Simulation summary

With r2SCAN, we obtain for the (113) tetragonal LaPd5Si2Y surface (P4/mmm) a surface energy of 1.4 J/m². Calculations on NaMn2Cl6 (C2/m) with r2SCAN yield a magnetic moment of 0.0 μB per atom. With r²SCAN+rVV10 with HSE06 band edges, we obtain for cubic BaSnO3(110) with a rhombohedral SrZrN2(10-14) overlayer a valence offset (film less substrate) of 2.58 eV and a conduction offset (film less substrate) of 1.14 eV. With r2SCAN, we obtain for orthorhombic Au4GaSn5 (Immm) a mean Bader basin volume (Au) of 26.4 Å³, a mean Bader basin volume (Ga) of 20.4 Å³ and a mean Bader basin volume (Sn) of 24.3 Å³. With HSE06, we obtain for orthorhombic CuInS3Sr (Cmcm) a theoretical band gap of 1.6 eV. Calculations on the (110) surface of IrBe4Al (F-43m) with r²SCAN+rVV10 (remark: a learned potential puts a cut that couldn't be used 0.39 J/m² lower) yield a surface semilocal electron affinity of 4.02 eV and a surface semilocal ionisation energy of 4.88 eV. Calculations on monoclinic Rb2Se3U (C2/m) with r²SCAN+rVV10 yield a formation energy of -1.6 eV per atom. With r2SCAN, we obtain for La2Au4ZnGa3 (P-4m2) a states at Fermi level with spin-orbit coupling of 0.53 per eV per atom. Calculations on monoclinic CrSeTe (P2_1/m) with r²SCAN+rVV10 yield a shear modulus of 16.3 GPa, a Young's modulus of 43.2 GPa, a Poisson ratio of 0.33, a density of 6.17 g/cm³, a hydrostatic bulk modulus of 38.9 GPa and a universal anisotropy index of 1.8. Calculations on monoclinic In2Sr8Tl (C2/m) with r2SCAN yield a magnetisation of 0.025 T and a spin polarisation at Fermi level of 90 %. With r2SCAN, we obtain for orthorhombic GaHf4Zn3 (Pmmm) a field gradient Vzz (Ga) of -4.13 ×10²¹ V/m², a field gradient's asymmetry (Ga) of 0.05, a quadrupole coupling size (Ga) of 17.1 MHz and a highest NQR line (Ga) of 8.54 MHz. With r²SCAN + SOC, we obtain for BaCo(PO4)2 (R-3) a magnetic anisotropy constant of 0.013 MJ/m³ and a magnetic anisotropy energy of 0.012 meV per magnetic atom. With DD-RSH-CAM, we obtain for interstitial H in Y2ZnSe4 (Fd-3m) (remark: further charges may be stable) a transition level above valence band (+1/-1) of 1.34 eV and a transition level below conduction band (+1/-1) of 0.09 eV. With HSE06, we obtain for tetragonal Ca3Cl4EuF4 (P4mm) a theoretical least direct gap of 3.29 eV. Calculations on rhombohedral LaScSe2 (R-3m) (at the lattice parameters of YScSe2) with r2SCAN yield a resistivity times mean free path, ρλ (in the basal plane) of 12.93 10⁻¹⁶ Ω m² and a resistivity times mean free path, ρλ (along c) of 10.31 10⁻¹⁶ Ω m². With r2SCAN, we obtain for tetragonal HfMnPt2 (P4/mmm) a mean Bader charge (Hf) of 1.86 e, a mean Bader charge (Mn) of 0.84 e and a mean Bader charge (Pt) of -1.35 e. With r²SCAN + SOC, we obtain for triclinic C10H8N2S (P-1) a valence spin splitting of 0.00 meV, a valence spin splitting coefficient α of 0.00 eV Å, a conduction spin splitting of 0.00 meV and a conduction spin splitting coefficient α of 0.00 eV Å. With r2SCAN, we obtain for monoclinic CuLaSTe (P2_1/c) (remark: without LO-TO splitting) a highest zone-center phonon of 279 cm⁻¹. With r²SCAN with HSE06 band edges, we obtain for the V(Si) defect in thortveitite-type O7Sc2Si2 (at the defect's most favorable μ limit) (remark: further charges may be stable) a formation energy with Fermi level at valence band top (charge -4) of 18.98 eV. With r²SCAN+rVV10, we obtain for monoclinic P2PtS6 (C2) an elastic constant (C46) of -0.7 GPa. Calculations on defect chalcopyrite Ga2Te4Zn with r²SCAN + SOC yield a undoped Seebeck coefficient with scattering by density of states (600 K) of -174 μV/K and a undoped Seebeck coefficient with scattering by density of states (900 K) of -94 μV/K. Calculations on cubic AgPdSnZr (F-43m) with AM05 yield a formation energy of -0.5 eV per atom. With r²SCAN+rVV10, we obtain for monoclinic AuClCs3H (P2_1/m) an electrons per atom (filled shells, Cl 3p) of 5.8 and a band centre from the valence band top (filled shells, Cl 3p) of -2.72 eV. Calculations on tetragonal Pb4SSe2Te (P4/mmm) with PBEsol yield a lowest optical phonon at the zone centre (negative if imaginary) of -47.04 cm⁻¹. With r2SCAN, we obtain for orthorhombic Pd3Zn5 (Fmmm) a states at the Fermi level of 0.33 per eV per atom. Calculations on tetragonal C16H24AgKN4O12 (I4/m) with r²SCAN+rVV10 yield an isochoric specific heat at 298 K of 1.00 J/(g K). With rVV10, we obtain for monoclinic CdI2O2Pb2 (C2/m) a bulk modulus of 34 GPa. Calculations on rhombohedral Fe9HfLa2 (R-3m) with r2SCAN yield a plasma frequency of 3.19 eV, a rms Fermi velocity of 2.78 ×10⁵ m/s, a resistivity times mean free path of 15.3 ×10⁻¹⁶ Ω m², a lowest plasma frequency of 3.02 eV, a highest plasma frequency of 3.27 eV and a resistivity times mean free path along best axis of 13.3 ×10⁻¹⁶ Ω m². With r2SCAN, we obtain for YMnS3 (Pnma) a field gradient Vzz (Y) of -5.08 ×10²¹ V/m², a field gradient's asymmetry (Y) of 0.13, a field gradient Vzz (Mn) of 2.02 ×10²¹ V/m², a field gradient's asymmetry (Mn) of 0.27, a quadrupole coupling size (Mn) of 16.1 MHz and a highest NQR line (Mn) of 4.76 MHz. Calculations on Cu2InGe (P21/m) with r2SCAN yield an electrons per atom (filled shells, Ge 4s) of 1.6, a band centre from the Fermi level (filled shells, Ge 4s) of -8.47 eV, an electrons per atom (filled shells, Ge 4p) of 3.0 and a band centre from the Fermi level (filled shells, Ge 4p) of -3.44 eV. Calculations on triclinic FeMn2O6W (P1) (T = 300 K) with r²SCAN+U yield a median free path (heat carriers) of 29 nm, a median speed (heat carriers) of 2.7 km/s and a median lifetime (heat carriers) of 9.0 ps. With r²SCAN+U, we obtain for monoclinic BaO12Ti6 (C2/m) an energy above hull of 0.0 meV/atom and a density of 4.46 g/cm³.